{"formula": "Ca4Au2Bi5", "sg": "P2/m", "xc": "r²SCAN+rVV10", "NN Au–Au separation [Å]": 2.78, "closest Au–Bi contact distance [Å]": 2.96, "closest Ca–Au contact distance [Å]": 3.05, "NN Bi–Bi separation [Å]": 3.32}
{"formula": "LiMgPtO4", "sg": "Imma", "xc": "r2SCAN", "closest Pt–O contact distance [Å]": 1.95, "closest Li–O contact distance [Å]": 1.97, "closest Mg–O contact distance [Å]": 2.05}